{"compound": "BaCuSb", "space_group": "P-6m2", "method": "r²SCAN", "entropy at 298.15 K [J/(mol K)]": 132.87}
{"compound": "ZnFe2Se4", "space_group": "C2/m", "method": "PBEsol+DMFT", "Sommerfeld coefficient γ [mJ/(mol K²)]": 38.864}
{"compound": "Mg4Rh2Ag3", "space_group": "P-3m1", "system": "(10-10) surface, 11.5 Å film", "method": "PBEsol+DMFT", "Sommerfeld coefficient γ [mJ/(mol K²)]": 6.201}
{"compound": "CuAg3V4O12", "space_group": "Immm, no. 71", "system": "-3% biaxial strain parallel to (001)", "method": "PBEsol+DMFT", "Sommerfeld coefficient γ [mJ/(mol K²)]": 43.18}
{"compound": "sodium antimonite (NaSbO2)", "space_group": "C2/c, no. 15", "method": "r²SCAN", "S_vib(50 K) [J/(mol K)]": 15.6, "S_vib(100 K) [J/(mol K)]": 40.4, "S_vib(200 K) [J/(mol K)]": 81.2, "S_vib(298 K) [J/(mol K)]": 112.4, "S_vib(600 K) [J/(mol K)]": 175.2, "S_vib(1000 K) [J/(mol K)]": 224.8}
{"compound": "Sc2Co2Ge", "space_group": "Immm, no. 71", "method": "r²SCAN", "convex hull distance ΔE_hull [meV/atom]": 100, "energy of cohesion [eV per atom]": 4.74, "density of states at the Fermi level [per eV per atom]": 0.40, "unrenormalized Sommerfeld coefficient γ0 [mJ/(mol K²)]": 4.75, "density ρ [g/cc]": 5.91}
{"compound": "PrMn2Si2", "space_group": "I4/mmm, no. 139", "method": "r²SCAN", "convex hull distance ΔE_hull [meV/atom]": 0.0, "density of states at the Fermi level [per eV per atom]": 0.61, "unrenormalized Sommerfeld coefficient γ0 [mJ/(mol K²)]": 7.20, "density ρ [g/cc]": 5.65, "μ_net without 4f moments [μB per formula unit]": 0.00, "experimental value": "density = 5.94 g/cm³ (ThCr2Si2 type, powder, 293 K, from lattice constants, neutron diffraction)"}
{"compound": "α-lithium gallium oxide (LiGaO2)", "space_group": "R-3m, no. 166", "method": "r²SCAN", "S_vib(50 K) [J/(mol K)]": 1.6, "S_vib(100 K) [J/(mol K)]": 10.4, "S_vib(200 K) [J/(mol K)]": 37.6, "S_vib(298 K) [J/(mol K)]": 64.8, "S_vib(600 K) [J/(mol K)]": 124.4, "S_vib(1000 K) [J/(mol K)]": 173.2}